Calculated properties

compound  method  remark  result
NbRu on amorphous ZrO2  r2SCAN  a learned potential made the glass  electrode work function (WF) after interface cleavage 4.037 eV; unrelaxed interfacial separation energy per unit area 3.122 J/m^2
crystalline Ni on amorphous Al2O3 with 4.5 O/nm² between them  r2SCAN  a learned potential made the glass  electrode work function (WF) after interface cleavage 5.982 eV; unrelaxed interfacial separation energy per unit area 2.126 J/m^2
crystalline Zr<sub>3</sub>AlC<sub>4</sub>/amorphous ZrO<sub>2</sub>  r2SCAN  a learned potential made the glass  electrode work function (WF) after interface cleavage 4.250 eV; unrelaxed interfacial separation energy per unit area 3.563 J/m^2
Ir<sub>3</sub>Ag/amorphous HfO<sub>2</sub>  r2SCAN  a learned potential made the glass  electrode work function (WF) after interface cleavage 4.25 eV; unrelaxed interfacial separation energy per unit area 1.15 J/m^2
largely disordered Ni<sub>3</sub>Hf/amorphous ZrO<sub>2</sub>, with 7 O/nm² at the interface  r2SCAN  a learned potential made the glass  electrode work function (WF) after interface cleavage 4.674 eV
Pd<sub>3</sub>Be/amorphous ZrO<sub>2</sub>  r2SCAN  a learned potential made the glass  electrode work function (WF) after interface cleavage 4.647 eV; unrelaxed interfacial separation energy per unit area 1.528 J/m^2
Mn3Lu on amorphous HfSiO4  r2SCAN  a learned potential made the glass  electrode work function (WF) after interface cleavage 2.952 eV; unrelaxed interfacial separation energy per unit area 2.322 J/m^2
crystalline Hf<sub>3</sub>ZrC<sub>4</sub>/amorphous Al<sub>2</sub>O<sub>3</sub>, with 2 O/nm² at the interface  r2SCAN  a learned potential made the glass  electrode work function (WF) after interface cleavage 5.186 eV; unrelaxed interfacial separation energy per unit area 2.572 J/m^2
Ti<sub>3</sub>Sb/amorphous ZrO<sub>2</sub>  r2SCAN  a learned potential made the glass  electrode work function (WF) after interface cleavage 3.469 eV; unrelaxed interfacial separation energy per unit area 2.588 J/m^2
crystalline V<sub>3</sub>Al/amorphous ZrO<sub>2</sub>, with 7 O/nm² at the interface  r2SCAN  a learned potential made the glass  electrode work function (WF) after interface cleavage 4.944 eV; unrelaxed interfacial separation energy per unit area 2.645 J/m^2
crystalline NbN/amorphous Al<sub>2</sub>O<sub>3</sub>, with 2 O/nm² at the interface  r2SCAN  a learned potential made the glass  electrode work function (WF) after interface cleavage 4.823 eV; unrelaxed interfacial separation energy per unit area 2.767 J/m^2
Hf<sub>3</sub>Ti/amorphous ZrO<sub>2</sub>  r2SCAN  a learned potential made the glass  electrode work function (WF) after interface cleavage 3.59 eV; unrelaxed interfacial separation energy per unit area 4.53 J/m^2